Formula; Space group; Theory; Result
V5CN4; P-6m2, hexagonal; r2SCAN; "unit cell volume 86.20 Å³; number of formula units Z 1; volume per atom 8.620 Å³"
Ga6S7 (gallium sulfide); P3m1, trigonal; PBEsol; "unit cell volume (13 atoms) 279.8 Å³; volume per atom 21.52 Å³"
Zr2TaNb5S12 (zirconium tantalum niobium sulfide); P1, triclinic; GFN1-xTB (tight binding); "unit cell volume 401.3 Å³; number of atoms in the cell 20"
intermetallic TaCu; R-3m, rhombohedral; PBE; unit cell volume (hexagonal axes, 6 atoms) 94.32 Å³
Zn3SeTe2; C2/m, monoclinic; PET-MAD-S 1.6 (machine-learned potential); "unit cell volume 528.8 Å³; number of formula units Z 4"
Cd2ZnSe2Te; I-4m2, tetragonal; AM05; "unit cell volume 336.0 Å³; number of formula units Z 2; volume per atom 28.00 Å³"
FeCo4Al; C2/m; r²SCAN+rVV10; "unit cell volume (12 atoms) 135.5 Å³; volume per atom 11.29 Å³"
2H-CuGaO2; P63/mmc; MACE-MPA-0 (machine-learned potential); "unit cell volume (Z = 2) 91.81 Å³; volume per atom 11.48 Å³"
TiMoSe4; Cmm2; rev-vdW-DF2; "unit cell volume 252.9 Å³; number of atoms in the cell 12"
TiPtSi (titanium platinum silicide); F-43m, cubic; r2SCAN; "unit cell volume 202.0 Å³; number of atoms in the cell 12"
ReO(CN); P31m; r2SCAN; unit cell volume (Z = 3) 153.5 Å³
TiSn2S2SeTe3; P1, triclinic; r²SCAN+D3(BJ); "unit cell volume 247.4 Å³; number of formula units Z 1"
Rb2CdSe2O6; R-3m, rhombohedral; PET-MAD-S 1.6 (machine-learned potential); "unit cell volume (hexagonal axes) 564.5 Å³; number of atoms in the cell 33"
intermetallic Nb6FePd; Pm-3, cubic; r²SCAN+rVV10; "unit cell volume 132.9 Å³; number of atoms in the cell 8"
intermetallic Ti4Mo3Cu; Pmmm, orthorhombic; r2SCAN; "unit cell volume 122.9 Å³; number of atoms in the cell 8"
Cs2AuSb (cesium gold antimonide); Cmcm, orthorhombic; HSE06; "unit cell volume 690.2 Å³; number of atoms in the cell 16"
Sr2ScAuO6 (strontium scandium gold oxide); Fm-3m, cubic; r2SCAN; "unit cell volume (Z = 4) 521.7 Å³; volume per atom 13.04 Å³"
AgCo3GeO8; R-3m, rhombohedral; r2SCAN; "unit cell volume (hexagonal axes, 39 atoms) 466.4 Å³; volume per atom 11.96 Å³"
Ca2ScC3; Immm; HSE12; unit cell volume (12 atoms) 203.9 Å³
B2ClBr5; Pm, monoclinic; PET-OMat-S+D3(BJ) (machine-learned potential); "unit cell volume 245.0 Å³; number of atoms in the cell 8"
L21 Ru2MnGa; -; r²SCAN+D3; "unit cell volume 209.0 Å³; number of atoms in the cell 16"
ZrGeSi4N8; R3m, rhombohedral; LDA; "unit cell volume (hexagonal axes, 42 atoms) 392.6 Å³; volume per atom 9.349 Å³"
tin sesquiselenide (Sn2Se3); R-3c, rhombohedral; vdW-DF2; unit cell volume (hexagonal axes, Z = 6) 963.9 Å³
cubic cesium iodide; -; PBE; "unit cell volume 101.8 Å³; number of formula units Z 1"